DFT results

At the r2SCAN+rVV10 level, Pb4Nb3Se6 (P31m) shows an enthalpy of formation of -0.68 eV per atom.